Computed values

According to rVV10, monoclinic cobalt(III) phosphate (C2/m) has a cell volume V of 116.8 Å³ and a number of atoms in the cell of 12. According to r²SCAN+rVV10, tetragonal Ba4SbAsO (I4mm) has a cell volume V of 482.9 Å³, a number of formula units Z of 2 and a volume per atom of 34.49 Å³. At the PBE level, trigonal Ta2NbCo9 (P-3m1) shows a volume of the unit cell of 143.7 Å³, a number of formula units Z of 1 and a volume per atom of 11.98 Å³. According to HSE06, orthorhombic Rb2VO3 (Cmce) has a conventional cell volume of 949.4 Å³ and a number of atoms in the cell of 48. According to PET-OMat-S (machine-learned potential), rhombohedral Co3Ge2SeS (R3m) has a unit-cell volume (hexagonal axes) of 304.0 Å³ and a number of formula units Z of 3. According to HSE06, monoclinic Cu3Ag3Sn2In2 (Pm) has a volume of the unit cell of 190.8 Å³ and a number of formula units Z of 1. At the AM05 level, Hf3ZrCN3 (Pm-3m) shows a unit cell volume (Z = 1) of 93.82 Å³. According to r²SCAN, rhombohedral Eu3Si2S8 (R-3c) has a unit cell volume (hexagonal axes, 78 atoms) of 1849 Å³. At the PBE level, cubic ordered Cd0.25Zn0.75Se (P-43m) shows a cell volume V (8 atoms) of 201.3 Å³ and a volume per atom of 25.16 Å³. At the r²SCAN+rVV10 level, Ca3MgSnTe5 (R3m) shows a unit-cell volume (hexagonal axes) of 924.9 Å³ and a number of atoms in the cell of 30. At the MACE-MPA-0 (machine-learned potential) level, orthorhombic HfTiN (Pmn21) shows a volume of the conventional unit cell (6 atoms) of 83.66 Å³. According to PET-MAD-S 1.6 (machine-learned potential), RbCsPtC2 (P3m1) has a volume of the unit cell of 136.9 Å³ and a number of atoms in the cell of 5.